Simulation summary

At the r²SCAN+rVV10 level, orthorhombic InMgSbTe (space group I2$_{1}$2$_{1}$2$_{1}$) shows a shear modulus of elasticity of 16 GPa and a Young's modulus of elasticity of 42 GPa. At the r²SCAN level, hexagonal GaAuMn (space group P$\bar{6}$m2) shows a shear modulus of elasticity of 33.9 GPa, a Young's modulus of elasticity of 91.7 GPa, a Poisson's ratio (μ) of 0.35, a calculated density of 10.8 g/cc, a bulk modulus −V(∂P/∂V) of 97.7 GPa and an A^U of 0.71. According to r²SCAN, tetragonal FeTa$_{5}$ (space group P4/mmm) has a shear modulus of elasticity of 68.5 GPa, a Young's modulus of elasticity of 184 GPa, a Poisson's ratio (μ) of 0.35, a calculated density of 15.8 g/cc, a bulk modulus −V(∂P/∂V) of 200 GPa and an A^U of 0.05. At the r²SCAN level, cubic Pd$_{7}$Mg (space group Fm$\bar{3}$m) shows a shear modulus of elasticity of 49.2 GPa, a Young's modulus of elasticity of 134 GPa, a Poisson's ratio (μ) of 0.36, a calculated density of 10.6 g/cc, a bulk modulus −V(∂P/∂V) of 165 GPa and an A^U of 1.4.